According to r²SCAN, Mg2Ag5Al (space group P4/mmm) has a total magnetic moment per formula unit of 0.00 μB.

According to r²SCAN, Ti$_2$PN (space group P6$_3$/mmc, hexagonal) has a net moment of 0.00 μB/formula unit.

According to r²SCAN, orthorhombic FeB$_4$ (remark: the magnetic order is undecided) has a magnetic moment of 0.18 μB/formula unit.

According to r²SCAN, MgB (space group R$\bar{3}$m, rhombohedral) has a net moment m per formula unit of 0.00 μB.

At the r²SCAN level, InNiVBr$_6$ (space group P312, trigonal) (remark: not the ground state) shows a magnetic moment of 4.05 μB per formula unit.

According to r2SCAN+rVV10, Rb4AgPbBi2 (space group Pma2) has a magnetic moment of 0.00 μB per formula unit.

At the r2SCAN+rVV10 level, K$_2$AgVO$_5$ (space group P2$_1$/m, monoclinic) shows a magnetic moment of 0.00 μB per formula unit.

At the r²SCAN level, příbramite (CuSbSe2) (space group Pnma) shows a total spin moment of 0.00 μB/formula unit.

According to N12, Li$_{14}$MnCuO$_9$ (space group P3, trigonal) (remark: another spin order may be lower) has a magnetic moment of 4.78 μB/formula unit.

According to r2SCANh, Sr7Mo4O19 (space group C2/m) has a total magnetic moment of 0.00 μB per formula unit.

According to r2SCAN+rVV10, Ba2LaYSnOS2 (space group P4/nmm) has a magnetic moment per formula unit of 0.00 μB.

According to GGA-PBE, MgCoO2 (space group Cm) has a total magnetic moment per formula unit of 0.00 μB.

At the r²SCAN level, Ti$_3$Cu$_2$Zn (space group P4/mmm, tetragonal) (remark: other calculations of this phase find no net moment) shows a net magnetic moment of 2.48 μB per formula unit.

At the r²SCAN level, BaLa$_6$In (space group P4/mmm, tetragonal) shows a total spin moment of 0.00 μB/formula unit.

At the GGA-PBE level, tetragonal LaCrO4 (lanthanum chromate(V)) (space group No. 141) shows a total magnetic moment of 1.00 μB per formula unit.

According to GGA-PBEsol, Y3CoZn2 (space group P4/mmm) has a magnetic moment per formula unit of 0.36 μB.

According to MN15-L, Fe$_5$Ga (space group C2/m, monoclinic) has a total spin moment of 13.49 μB per formula unit.

At the r²SCAN level, LiAlB8 (space group Pmn21) shows a net moment m per formula unit of 0.00 μB.

At the HSE06 level, Y$_2$GeO$_4$S (space group Pbcm, orthorhombic) shows a total magnetic moment of 0.00 μB per formula unit.

According to r2SCAN+rVV10, PtW$_2$Mo$_6$Se$_{16}$ (space group P3m1, trigonal) has a magnetic moment of 0.00 μB/formula unit.

According to AM05, RhMn (space group Pm-3m) (remark: other calculations of this phase find no net moment) has a magnetic moment per formula unit of 4.03 μB.

According to r²SCAN, Cs$_2$SrMnI$_4$Br$_2$ (space group I4/mmm, tetragonal) (remark: another spin order may be lower) has a total magnetic moment of 5.0 μB per formula unit.

According to r²SCAN, MoAl$_3$ (space group Immm, orthorhombic) has a magnetic moment of 0.00 μB/formula unit.

According to r2SCAN+rVV10, NbTeSCl$_2$ (space group Cm, monoclinic) has a total spin moment per formula unit of 0.00 μB.